First-principles data

Zn₀.₈Al₀.₂O₁.₁ gate dielectric on GaN by r2SCAN with hybrid band edges (remark: a learned potential made the glass) => ΔEv (barrier for holes from GaN into Zn₀.₈Al₀.₂O₁.₁) 0.732 eV
Ag6CrSiO8 (I41/amd), at 300 K by r2SCAN meta-GGA => lattice thermal conductivity along the a axis 1.0 W/(m·K), lattice thermal conductivity κl in the b direction 1.0 W/(m·K), lattice thermal conductivity along the c axis 1.2 W/(m·K)
Ga₃AlN₃As (No. 156) by HSE06 hybrid DFT => frequency of the lowest Γ-point optical mode (negative values denote imaginary frequencies) 64.16 cm⁻¹
tetragonal FePt(001)/cubic SiGe(110) stack by r2SCAN+rVV10 => shortest film–substrate distance 2.35 angstrom, interface dipole barrier -0.354 eV
La₅IrAu₂N (No. 36) by r2SCAN meta-GGA => ħω_p 1.74 eV, vF,rms 2.15 ×10⁵ m/s, product of electrical resistivity ρ and carrier mean free path λ 39.6 ×10⁻¹⁶ Ω m², minimum plasma frequency 1.38 eV, largest principal plasma frequency 2.02 eV, ρ0λ along the best axis 31.2 ×10⁻¹⁶ Ω m²
Sr₄ZrN₄ (No. 2), electrons by HSE06 + spin-orbit coupling => Seebeck coefficient at 600 K and a carrier concentration of 1e+18 cm⁻³ -462 uV/K, Seebeck coefficient at 600 K and a carrier concentration of 1e+19 cm⁻³ -268 uV/K, Seebeck coefficient at 600 K and a carrier concentration of 1e+20 cm⁻³ -104 uV/K
LaNb₂Ru₂ (No. 139) by r2SCAN meta-GGA => density of states at the Fermi level 0.77 per eV per atom
Ta₃Si (No. 82) by DFT (PBEsol) => average DOS within approximately ±0.4 eV of the Fermi level 0.666 states/eV per atom
Zn₃BeO₄ (No. 31), substitutional Al impurity at the Zn site (Al_Zn), 4b site (0.25, 0.33, 0.5), under growth conditions most favorable to the defect by r2SCAN with HSE06 band edges (remark: further charges may be stable) => formation energy in the +1 charge state with the Fermi level at the valence band maximum -2.49 eV, formation energy in the 0 charge state with the Fermi level at the valence band maximum 0.94 eV
AuRh5Se8 (F-43m) by r2SCAN meta-GGA => volume per atom 20.3 Å³/atom
AgSb (No. 63) by r2SCAN+rVV10 => number of electrons in occupied 4d states per Ag atom 9.8, silver 4d band centre (filled states only, Fermi level at zero) -4.95 eV, number of electrons in occupied 5s states per Sb atom 1.8, antimony 5s band centre (filled states only, Fermi level at zero) -9.11 eV, number of electrons in occupied 5p states per Sb atom 3.4, antimony 5p band centre (filled states only, Fermi level at zero) -3.22 eV
C9H11NOS (P-1) by r2SCAN+rVV10 => principal component of the electric field gradient at the oxygen site -15.6 ×10²¹ V/m², EFG asymmetry (O) 0.18, abs(CQ) for O 9.64 MHz, highest ν_NQR(O) 2.87 MHz, principal component of the electric field gradient at the nitrogen site -7.65 ×10²¹ V/m², EFG asymmetry (N) 0.44
AuCu₂Zn (No. 123) by PET-OMAD-S (machine-learned potential) => K0 141 GPa
Y3PtAl3Sn2 (P-62m), on the lattice of Y3CoAl3Sn2 by DFT (PBEsol) => electron-phonon resistivity at 300 K 54.5 μΩ-cm
Cd2Si2P3Bi (C2) by r2SCAN meta-GGA (remark: doubtful) => εs 15.4
HfTiZr₂O₂ (No. 8) by EV93 => theoretical band gap 0.00 eV
Y9In3C2 (P-3m1) by r2SCAN meta-GGA => mean interband ε″ (800–2500 nm) 19
ordered Ge₀.₁₂₅Si₀.₈₇₅ (No. 38) by HISS => theoretical band gap 1.34 eV
Y₃NiIn₃Ge₂ (No. 189) by r2SCAN meta-GGA => yttrium 4d density of states at the Fermi energy per eV per yttrium atom 0.66, nickel 3d density of states at the Fermi energy per eV per nickel atom 0.79, indium 5s density of states at the Fermi energy per eV per indium atom 0.071, indium 5p density of states at the Fermi energy per eV per indium atom 0.24, germanium 4s density of states at the Fermi energy per eV per germanium atom 0.042, germanium 4p density of states at the Fermi energy per eV per germanium atom 0.21
SrCu₉Si₄ (001) surface (No. 140), slab: large by the study of adsorption in BEEF-vdW (on RPBE's structures) => BEEF-vdW ensemble spread of the H* binding energy 0.11 eV, BEEF-vdW ensemble spread of the S* binding energy 0.13 eV, BEEF-vdW ensemble uncertainty in the adsorption energy difference between H and S 0.21 eV
PaSe4Br6 (P-1) by r2SCAN+rVV10 => effective electron mass at 17° to the [011̄] direction 2.5 m_e, electron effective mass at 23° from the normal to the ac plane 4.2 m_e, conduction-band effective mass 5° off the bc-plane normal 9.2 m_e
CmCl₃ (No. 176), for T = 600 K by r2SCAN meta-GGA => lattice thermal conductivity along the a axis 0.89 W/(m·K), lattice thermal conductivity κl in the b direction 0.89 W/(m·K), lattice thermal conductivity along the c axis 1.4 W/(m·K)
K₄NiP₂S₈ (No. 2) by r2SCAN+rVV10 => ⟨q_Bader⟩(K) 0.84 e, ⟨q_Bader⟩(Ni) 0.55 e, ⟨q_Bader⟩(P) 1.61 e, ⟨q_Bader⟩(S) -0.89 e
KLiUBr₆ (No. 163) by HSE06 hybrid DFT => size of the largest magnetic moment inside any uranium atomic sphere 1.94 Bohr magnetons
La8NiAu2 (C2/m) by r2SCAN meta-GGA => lightness (L*) 85, CIELAB a* -2, color parameter b* 4, CIELAB chroma C* 4
HoWC₂ (No. 62) by r2SCAN meta-GGA => smallest principal plasma frequency 2.54 eV, maximum directional plasma frequency ωp,max 3.86 eV, a-axis plasma frequency 2.54 eV, plasma frequency along the b axis 3.86 eV, ωp,c 3.35 eV, RMS Fermi velocity vF,rms 4.44 10⁵ m/s
stannite copper magnesium tin sulfide, substitutional Al impurity at the Sn site (Al_Sn) by r2SCAN with HSE06 band edges => (0/-1) acceptor level above the valence band 0.11 eV, (0/-1) acceptor level below the conduction band 1.37 eV
hexagonal Ta₂GaC(0001) deposited on hexagonal MoTe₂(0001) by r2SCAN+rVV10 with HSE06 band edges (remark: this method failed a lab check: a barrier's change between two metals on one substrate) => electron Schottky barrier 0.45 eV, hole Schottky barrier 0.76 eV
Ca2Ni16Zn (R3m) by r2SCAN + spin-orbit coupling => spin magnetisation 0.44 T
Cu3AsSeS3 (Cm) by r2SCAN + spin-orbit coupling (remark: The undoped crystal's own electrons and holes change the coefficient by 10 μV/K or more up to 10²⁰ per cm³ at 300 K, up to 10²¹ at 600 K and up to 10²¹ at 900 K, and the second set's often at heavier doping and lower temperature too. Those values hang on the overlap, and on giving electrons and holes the same relaxation time. r2SCAN can close a real gap. HSE06 gives these bands a gap of 0.39 eV) => S_undoped(300 K) with DOS scattering -31 uV/K, S_undoped(600 K) with DOS scattering -22 uV/K, S_undoped(900 K) with DOS scattering -11 uV/K
Ta₂O₅ (tantalum pentoxide) (No. 59), for T = 600 K by r2SCAN meta-GGA => κ-weighted median phonon group velocity for transport along the most conductive direction 4.7 km s⁻¹, median lifetime of heat-carrying phonons along the direction of highest thermal conductivity 0.89 ps
La₆Ga₂Ge (No. 189) by r2SCAN meta-GGA => ρ 6.27 g/cm3, signed distance to the hull of all other phases (positive above) 14 meV atom⁻¹, cohesive energy 4.26 eV per atom, Fermi-level density of states 0.77 per eV per atom